Q: What does r²SCAN+U give for RhFeAc2O6 [P21/c]?
A: The field gradient Vzz (Fe) is 0.36 ×10²¹ V/m², the field gradient's asymmetry (Fe) is 0.34, the field gradient Vzz (Rh) is -0.36 ×10²¹ V/m², the field gradient's asymmetry (Rh) is 0.41, the field gradient Vzz (Ac) is -18.5 ×10²¹ V/m² and the field gradient's asymmetry (Ac) is 0.13.

Task: estimate the DFT-r2SCAN result for Ti3SiCN [P-3m1].
Answer: absorption of a small sphere in water (400 to 700 nm) 16 μm²/μm³ and absorption of a small sphere in water (700 to 1350 nm) 4.2 μm²/μm³

Q: What does DFT-HSE06 give for Zr-site Mg (Mg(Zr)) in monoclinic ZrO2 (remark: the host may rearrange around Mg_Zr(+2); the host may rearrange around Mg_Zr(+1))?
A: The transition level above valence band (+2/+1) is 0.23 eV and the transition level below conduction band (+2/+1) is 4.98 eV.

Task: estimate the r²SCAN+rVV10 result for Bi4Te3 [R-3m].
Answer: shear modulus 19 GPa and Young's modulus 47 GPa

Q: What does DFT-PBEsol give for the NiRh3B2 (100) surface [C2/m] (slab thickness = 10.9 Å)?
A: The calculated band gap is 0.0 eV.

Q: What does DFT-r2SCAN give for WNbInN4 [P3]?
A: The energy of formation is -0.5 eV/atom.

Task: estimate the DFT-r2SCAN result for VCoNi2 [P4/mmm].
Answer: Curie temperature 402 K, mean field temperature 552 K, Curie Weiss temperature -900 K and magnon bandwidth 620 meV

Task: estimate the r²SCAN+rVV10 result for SrTaO2N [Cmcm].
Answer: energy of formation -2.7 eV/atom

Q: What does DFT-r2SCAN give for Mo4W5 [I4/mmm]?
A: The bulk modulus is 300 GPa.

Q: What does DFT-HSE06 give for AuScO2 [R-3m] (on the lattice of AgScO2)?
A: The elastic constant C13 is 96.12 GPa, the elastic constant C33 is 366.1 GPa, the elastic constant C44 is 26.27 GPa, the Poisson's ratio (Hill average) is 0.337, the longitudinal speed of sound in a polycrystal is 5.096 km/s and the transverse speed of sound in a polycrystal is 2.527 km/s.

Task: estimate the r²SCAN+rVV10 result for Ag2CaBa2S4 [C2/m].
Answer: calculated least direct gap 1.85 eV

Q: What does DFT-HSE06 give for Ti5NbAl2C4 [P3m1]?
A: The calculated band gap is 0.0 eV.

Task: estimate the r²SCAN+rVV10 result for GdCBr [C2/m].
Answer: electrons per atom (filled shells, Gd 5d) 1.9, electrons per atom (filled shells, Gd 4f) 7.1, band centre from the Fermi level (filled shells, Gd 4f) -5.44 eV, electrons per atom (filled shells, C 2p) 3.1, electrons per atom (filled shells, Br 4p) 5.3 and band centre from the Fermi level (filled shells, Br 4p) -4.35 eV

Q: What does r²SCAN + spin-orbit coupling give for CuCa2O2Cl [R-3m]?
A: The valence split off energy is 0.18 eV, the valence spin splitting is 0.00 meV, the valence spin splitting coefficient α is 0.00 eV Å, the conduction spin splitting is 0.00 meV and the conduction spin splitting coefficient α is 0.00 eV Å.

Measurements on MnO (rock-salt, Fm-3m) find an ordered moment of 4.7 μB (for Mn).
Task: estimate the r²SCAN+U result for wurtzite MnO [P63mc].
Answer: largest atomic moment 4.01 μB, magnetisation 0.00 T and lead of parallel spins over the best other order -139 meV per magnetic atom

Q: What does SCAN+rVV10 give for YTeI [Pmmn] (remark: doubtful)?
A: The mean electron mass is 0.81 m_e.

Measurements on CoAs2 (P21/c) find a density of 7.477 g/cm³ (Co-safflorite, monoclinic, 299 K, X-ray cell volume).
Task: estimate the DFT-r2SCAN result for monoclinic CoAs2.
Answer: shear modulus 104 GPa, Young's modulus 252 GPa, Poisson ratio 0.20, density 7.54 g/cm³, hydrostatic bulk modulus 140 GPa and universal anisotropy index 0.67

Q: What does optB88-vdW give for a neutral Si interstitial in Zr2PdSi2 [P4/mbm] (40-atom cell)?
A: The density of states within about 0.4 eV of the Fermi level is 0.378 states/eV per atom.

Q: What does r²SCAN shifted to the HSE06 gap give for TbS2 [P21/c]?
A: The refractive index at long wavelengths is 2.87, the electronic permittivity is 8.26, the refractive index at 589 nm is 3.19, the birefringence at long wavelengths is 0.455, the birefringence at 589 nm is 0.731 and the onset of direct absorption at 1 per μm is 2.67 eV.

Q: What does DFT-r2SCAN give for Zr2Mg4Sc [I4/mmm]?
A: The plasma frequency is 3.92 eV, the rms Fermi velocity is 4.12 ×10⁵ m/s, the resistivity times mean free path is 15.0 ×10⁻¹⁶ Ω m², the lowest plasma frequency is 2.67 eV, the highest plasma frequency is 4.42 eV and the resistivity times mean free path along best axis is 12.1 ×10⁻¹⁶ Ω m².

Task: estimate the DFT-r2SCAN result for SnZn6Ca12 [Im-3].
Answer: states at the Fermi level 0.51 per eV per atom

Q: What does DFT-HSE06 give for La3C2 [P-3m1] (remark: doubtful: it includes the strain energy of another functional's geometry)?
A: The energy of formation is -0.1 eV/atom.

Task: estimate the DFT-r2SCAN result for HfTiCu [I4mm].
Answer: volume 17 Å³/atom

Q: What does DFT-r2SCAN give for Y11La4S22 [C2/m]?
A: The states at the Fermi level per eV per atom of its element (La 5d) is 0.26, the states at the Fermi level per eV per atom of its element (La 4f) is 0.035, the states at the Fermi level per eV per atom of its element (Y 4d) is 0.10 and the states at the Fermi level per eV per atom of its element (S 3p) is 0.011.

Task: estimate the DFT-r2SCAN result for Sr2GeO3 [Pbca].
Answer: energy of formation -2.5 eV/atom

Q: What does r²SCAN+rVV10 with HSE06 band edges give for a vacant S site (Va(S)) in I-WCu2S4 (growth conditions giving the lowest defect formation energy)?
A: The formation energy with Fermi level in mid gap is 3.01 eV.

Q: What does DFT-HSE06 give for Cu3K2RbSb2 [R-3m]?
A: The calculated band gap is 1.8 eV.

Q: What does DFT-HSE06 give for Ag at an interstitial site (Ag(i)) in amorphous O63.64Zr18.18Al18.18 (remark: this method missed its lab check; a learned potential made the glass)?
A: The standard deviation over sites of the vertical level above valence band (charge +2 to +1) is 0.35 eV, the standard deviation over sites of the vertical level above valence band (charge 0 to +1) is 0.16 eV, the standard deviation over sites of the vertical level above valence band (charge 0 to -1) is 0.13 eV and the standard deviation over sites of the vertical level above valence band (charge -1 to 0) is 0.34 eV.

Task: estimate the r²SCAN+DMFT at 600 K with a fixed double counting result for SnTi3O [Cmcm].
Answer: magnetic ions' share of the states at the poorer edge of the gap by DMFT, taken as 0 if there is no gap or a wide band sets it 0.00 %

Q: What does DFT-r2SCAN give for TcRb2O4 [Pnma]?
A: The energy above hull is 6 meV/atom, the cohesive energy is 4.57 eV/atom and the density is 3.94 g/cm³.

Q: What does DFT-r2SCAN give for ordered Ga0.2Al0.8 [R-3m]?
A: The resistivity times mean free path along worst axis is 6.03 ×10⁻¹⁶ Ω m².

Experiment gives AlFe3 (Fm-3m) a = 5.78 Å (DO3, quoted for 25-35 at.% Al).
Q: What does DFT-PBEsol give for AlFe3 [Fm-3m]?
A: The lattice constant a is 5.661 Å.